DFT results

[dielectric-dependent PBE0] a-Ta0.9Zr0.1O2.45/4H-SiC insulator-semiconductor interface (remark: a learned potential made the glass): theoretical electronic band gap of the insulating layer = 5.625 eV
[r2SCAN] TiIrAl2 (space group I-4m2), (100) surface, 11.7 Å film: density of electronic states g(E) within roughly 0.2 eV on either side of the Fermi level = 0.479 states/eV per atom
[r2SCAN+SOC] tetragonal LiSr2ReO6 (space group I4/m), negative charge carriers (e⁻): thermopower at 300 K for a doping level of 1e+18 cm⁻³ = -604 μV K⁻¹, thermopower at 300 K for a doping level of 1e+19 cm⁻³ = -407 μV K⁻¹, thermopower at 300 K for a doping level of 1e+20 cm⁻³ = -218 μV K⁻¹, thermopower at 300 K for a doping level of 1e+21 cm⁻³ = -84 μV K⁻¹
[r2SCAN] Y3Ag2Au (space group P4/mmm): imaginary part of the interband dielectric function at 3 eV = 5.3, imaginary part of the interband dielectric function at 5 eV = 5.8